First-principles data

Ti3GeO8 (C222, no. 21), at 600 K by DFT-r2SCAN → frequency below which phonons contribute 50% of κ_L in 100 nm grains 111 1/cm, frequency below which phonons contribute 90% of κ_L in 100 nm grains 295 1/cm
CdSO4 (Cmcm, no. 63), at 300 K by DFT-r2SCAN → frequency below which phonons contribute 50% of κ_L in 100 nm grains 59 1/cm, frequency below which phonons contribute 90% of κ_L in 100 nm grains 193 1/cm
SrCa3F8 (Pm-3m, no. 221), at 300 K by DFT-r2SCAN → frequency below which phonons contribute 50% of κ_L in 100 nm grains 102 1/cm, frequency below which phonons contribute 90% of κ_L in 100 nm grains 264 1/cm